Calculated properties

Task: estimate the DFT-r2SCAN result for Al₈CoHf₂ (space group P4/mmm, no. 123).
Answer: mean energy of a set of vacancies 0.97 eV

Task: estimate the DFT-r2SCAN result for Ag₂PdY (space group Pmmn, no. 59).
Answer: mean energy of a set of vacancies 1.21 eV

Q: What does DFT-r2SCAN give for Sr3CuGa2 (space group C2/c)?
A: The mean energy of a set of vacancies is 1.06 eV.

Q: What does DFT-r2SCAN give for Mn₂GdGe₂ (space group I4/mmm, no. 139)?
A: The mean energy of a set of vacancies is 1.54 eV.